Simulation summary

InGaBN$_{3}$ [Imm2, No. 44]; DFT (PBEsol); conventional cell volume (Z = 2) 125.1 Å³
Mg$_{5}$ZnTe$_{6}$ [P31m, No. 157]; PET-OMat-S+D3(BJ) (machine-learned potential); unit cell volume (12 atoms) 387.0 Å³
CdGa2O4 [P-42m]; r²SCAN+D4; cell volume V 97.34 Å³; number of atoms in the cell 7
Ni$_{2}$VGa [Fm$\bar{3}$m, No. 225]; revTPSS; cell volume V (16 atoms) 187.4 Å³
La4FeGa3O12 [P-1]; r2SCAN meta-GGA; conventional cell volume (Z = 1) 238.6 Å³
Ho9Ti6TaO28 [R-3m]; r2SCAN meta-GGA; unit cell volume (hexagonal axes) 1575 Å³; number of atoms in the cell 132; volume per atom 11.93 Å³
Ru$_{2}$NiAl$_{3}$ [P4/mmm, No. 123]; DFT (PBEsol); cell volume V 76.56 Å³; number of atoms in the cell 6; volume per atom 12.76 Å³
HgCd$_{5}$S$_{3}$Se$_{3}$ [P3m1, No. 156]; DFT (PBEsol); unit cell volume (12 atoms) 317.7 Å³
RhAg5 [P4/mmm]; HSE06 hybrid DFT; cell volume V 102.3 Å³; number of atoms in the cell 6; volume per atom 17.05 Å³
Nb$_{2}$CrMn$_{3}$Co$_{6}$ [C2/m, No. 12]; r2SCAN meta-GGA; cell volume V (Z = 2) 305.9 Å³
MgZn$_{5}$O$_{6}$ [C2/m, No. 12]; DFT (PBEsol); unit cell volume 231.5 Å³; number of formula units Z 2
Ca$_{3}$RhBi$_{3}$ [R$\bar{3}$m, No. 166]; r2SCAN meta-GGA; cell volume (hexagonal axes, Z = 6) 1267 Å³; volume per atom 30.17 Å³
B$_{3}$N$_{2}$P [Imm2, No. 44]; PET-OMat-S+D3(BJ) (machine-learned potential); unit cell volume (Z = 2) 90.87 Å³
Ga$_{2}$Ge$_{2}$TeSe [R3m, No. 160]; r²SCAN+D4; unit-cell volume (hexagonal axes) 468.0 Å³; number of formula units Z 3; volume per atom 26.00 Å³
tetragonal SrSnO3 [I4/mcm]; DFT (PBEsol); volume of the unit cell (20 atoms) 265.3 Å³
K2TlI3 [Immm]; r2SCAN meta-GGA; unit cell volume (12 atoms) 532.7 Å³
B3 zinc monoxide; r2SCAN meta-GGA; cell volume V 94.92 Å³; number of formula units Z 4
Pd3S [Cmcm]; r2SCAN meta-GGA; unit cell volume (16 atoms) 252.4 Å³
AgPuO3 [Pnma]; r²SCAN+U; cell volume (Z = 4) 280.4 Å³
HfZrTi$_{2}$Se$_{8}$ [Pm, No. 6]; MACE-MPA-0 (machine-learned potential); volume of the conventional unit cell 268.6 Å³; number of formula units Z 1; volume per atom 22.38 Å³
Hf$_{3}$Al [Pm$\bar{3}$n, No. 223]; HSE06 hybrid DFT; volume of the conventional unit cell (Z = 2) 166.7 Å³
LiCaFeAs$_{2}$ [P4/nmm, No. 129]; DFT (PBEsol); volume of the unit cell (Z = 2) 167.6 Å³; volume per atom 16.76 Å³
Cs2NbI4F2 [I4/mmm]; r²SCAN+rVV10; unit-cell volume (Z = 2) 701.1 Å³
CuAlTeSe [I2$_{1}$2$_{1}$2$_{1}$, No. 24]; HSE06 hybrid DFT; conventional cell volume (Z = 4) 396.0 Å³; volume per atom 24.75 Å³